DFT results

We ran r2SCAN+rVV10 on RbCuZrS3 (space group P21/m) and found that its total magnetic moment is 0.00 μB/formula unit.
We ran PBEsol on Mn3Ag2 (space group I4/mmm) (remark: doubtful; another spin order may be lower) and found that its total spin moment is 4.72 μB per formula unit.
We ran PBEsol on RhCo2NiAl4 (space group R-3m) (remark: other calculations of this phase find no net moment) and found that its net magnetic moment is 1.19 μB per formula unit.
We ran r2SCAN+rVV10 on Cs2CuF4 (space group Cmce) and found that its total spin moment is 1.00 μB/formula unit.
When beta-SnS (space group Cmcm) is calculated with HSE06+D3, the magnetic moment per formula unit is 0.00 μB.
When Co2Pt2Fe (space group Imm2) is calculated with r2SCAN (remark: another spin order may be lower), the total spin moment per formula unit is 7.35 μB.
When Nb2ZrMoO8 (space group Pmm2) is calculated with PBE (remark: another spin order may be lower), the total magnetic moment per formula unit is 1.83 μB.
We ran r2SCAN on GdFe3Si2 (space group P63/mmc) and found that its net magnetic moment is 1.3 μB per formula unit.